Calculated properties

Ti₆VRh₅ intermetallic in Immm by r2SCAN meta-GGA => volume of the unit cell (24 atoms) 350.6 Å³
BeCuAgGeSe4 in I-4 by MACE-MPA-0 (machine-learned potential) => volume of the unit cell 356.0 Å³, number of atoms in the cell 16
Hf₅NbC₃N₃ in P3m1 by DFT (PBE) => volume of the unit cell 143.2 Å³, number of formula units Z 1, volume per atom 11.93 Å³
Mg₂HfTiRh₄ intermetallic in P4/mmm by r2SCAN meta-GGA => volume of the unit cell 121.3 Å³, number of atoms in the cell 8
MgCu₂SnSe₃Te in Cm by sX-LDA => volume of the unit cell (16 atoms) 397.4 Å³
Zr3TaN4 in R-3m by r2SCAN meta-GGA => volume of the unit cell (hexagonal axes, Z = 3) 279.6 Å³
titanium trichloride in P1̄ by rev-vdW-DF2 => volume of the unit cell (Z = 2) 180.4 Å³, volume per atom 22.55 Å³
Ba₃Au₂O₆ (barium gold oxide) in I4/mmm by DFT (PBEsol) => volume of the unit cell 363.8 Å³, number of formula units Z 2
Fe5Co4Pt in P4/mmm by DFT (PBE) => volume of the unit cell (Z = 1) 119.9 Å³
Sn2HfSiO8 in R3m by PET-MAD-S 1.6 (machine-learned potential) => volume of the unit cell (hexagonal axes) 914.1 Å³, number of formula units Z 3
Pb3HgS4 in P4/mmm by DFT (PBEsol) => volume of the unit cell 195.1 Å³, number of formula units Z 1
NaMg₃ZnPAs₂ in Pmm2 by DFT (PBEsol) => volume of the unit cell 176.9 Å³, number of atoms in the cell 8
BaSn₄Te₅ (barium tin telluride) in I4/m by r²SCAN+rVV10 => volume of the unit cell 685.2 Å³, number of atoms in the cell 20, volume per atom 34.26 Å³
VMo₃N₄ (vanadium molybdenum nitride) in P3̄m1 by r²SCAN+SOC => volume of the unit cell 77.29 Å³, number of formula units Z 1
HfTiSn₂C₄ (hafnium titanium tin carbide) in P3m1 by HSE06 hybrid DFT => volume of the unit cell 121.8 Å³, number of formula units Z 1
Ba4As2O in I4mm by DFT-LDA => volume of the unit cell 435.8 Å³, number of formula units Z 2